First-principles data

MS1 gives a Ni_Cr⁰ center in ZrCrNi₄ in F-43m (periodic cell with 24 atoms) (remark: not the ground state) a density of states within about 0.4 eV of the Fermi level of 0.792 states/eV per atom, a spin polarisation near the Fermi level of -1.40 %, a net spin moment of the cell of 16.91 μB and a largest spin moment on one atom of 3.492 μB.
DFT (PBEsol) predicts that ZrTa₃Pt₂Ge₄ in P-1 has a density of states within about 0.4 eV of the Fermi level of 0.393 states/eV per atom and an energy relative to the Cm order of -10.76 meV/atom.
MS0 predicts that MnAuZn₆ in P4/mmm (ferromagnetic (110) sheets with alternating magnetization) has a density of states within about 0.4 eV of the Fermi level of 0.296 states/eV per atom and a largest spin moment on one atom of 3.451 μB.
r2SCAN+SOC predicts that a neutral Pd vacancy (site 2 of 5) in ScPd14Zn in P4/mmm (32-atom cell) has a density of states within about 0.4 eV of the Fermi level of 1.006 states/eV per atom.
SOGGA gives Mg₃Ag₄Al in R-3m a density of states within about 0.4 eV of the Fermi level of 0.265 states/eV per atom.
HSE06 hybrid DFT gives V8GaC4 in P-1 a density of states within about 0.4 eV of the Fermi level of 0.445 states/eV per atom.
DFT-LDA predicts that PdCu₂Se₄ in Imma has a density of states within about 0.4 eV of the Fermi level of 0.644 states/eV per atom.
HSE06 hybrid DFT gives ScIn in P4/mmm a density of states within about 0.4 eV of the Fermi level of 0.623 states/eV per atom.
WC gives a W_Ti center in MgTiPt₆ in P4/mmm (1 out of 4) a density of states within about 0.4 eV of the Fermi level of 0.543 states/eV per atom.
DFT (PBEsol) gives Sr2Ag in Pnma a density of states within about 0.4 eV of the Fermi level of 0.787 states/eV per atom, a shear modulus (Hill average) of 9.49 GPa, a Young's modulus (Hill average) of 24.77 GPa, a Poisson's ratio (Hill average) of 0.304, a longitudinal speed of sound in a polycrystal of 2.793 km/s and a transverse speed of sound in a polycrystal of 1.482 km/s.
r2SCAN meta-GGA predicts that SrMg₅ in P6/mmm has a density of states within about 0.4 eV of the Fermi level of 0.545 states/eV per atom.
HSE06 hybrid DFT predicts that Sr substituting for Y (14-fold site) in Y3ZrRh4 in P4/mmm (1 in 12) has a density of states within about 0.4 eV of the Fermi level of 0.416 states/eV per atom.
HSE06 hybrid DFT predicts that Zr₈In₂C₃N₃ in P-3m1 has a density of states within about 0.4 eV of the Fermi level of 0.211 states/eV per atom.
DFT-LDA gives MgScCoNi₃ in R3m a density of states within about 0.4 eV of the Fermi level of 1.109 states/eV per atom, a spin polarisation near the Fermi level of -25.10 % and a largest spin moment on one atom of 0.669 μB.
PBEsol+SOC gives La₂PuB₆C₃ in R-3m (remark: not the ground state) a density of states within about 0.4 eV of the Fermi level of 0.560 states/eV per atom, a largest spin moment on one atom of 4.436 μB, a largest orbital moment on one atom, in size of 2.413 μB and an energy of mixing from PuB2C and LaB2C in the R-3m structure of 70.40 meV/atom.
vdW-DF2 gives Ti substituting for V in VMo2CrN4 in P3m1 (1 in 4) a density of states within about 0.4 eV of the Fermi level of 0.429 states/eV per atom, a net spin moment of the cell of 0.001 μB and a largest spin moment on one atom of 0.000 μB.
N12 predicts that a neutral N interstitial in CaAg3Ga2 in P6/mmm (36-atom cell) has a density of states within about 0.4 eV of the Fermi level of 0.374 states/eV per atom.
r2SCAN+SOC predicts that ScCoIr2B2 in Cccm has a density of states within about 0.4 eV of the Fermi level of 0.406 states/eV per atom.
HSE06 hybrid DFT gives a Nᵢ⁰ center in La₃PdAl₃Si₂ in P31m (periodic cell with 27 atoms) a density of states within about 0.4 eV of the Fermi level of 0.337 states/eV per atom.
r2SCAN meta-GGA predicts that WRuIr₂O₈ in Cmm2 (+3% [100] uniaxial strain) has a density of states within about 0.4 eV of the Fermi level of 0.443 states/eV per atom.
r2SCAN+rVV10 predicts that a Ni_As⁰ center in YNi₄As₂ in P4₂/mnm (periodic cell with 28 atoms) has a density of states within about 0.4 eV of the Fermi level of 0.820 states/eV per atom.
r2SCAN+rVV10 predicts that a Zr_Hf center in HfNiAl₅ in P4/mmm (1 out of 4) has a density of states within about 0.4 eV of the Fermi level of 0.348 states/eV per atom.
r2SCAN meta-GGA predicts that MgPd₄O₈ in R-3m (+2.4% [11-20]/[1-100] shear strain) (remark: doubtful: the cells may differ in a second way, such as a distortion that only some of them made, so their differences needn't come from the stated change) has a density of states within about 0.4 eV of the Fermi level of 0.461 states/eV per atom.
v2-sregTM gives a V_La⁰ center (next to 8 Cu and 4 Ge) in La₂Cu₃Ge in Fmmm (periodic cell with 36 atoms) a density of states within about 0.4 eV of the Fermi level of 0.664 states/eV per atom.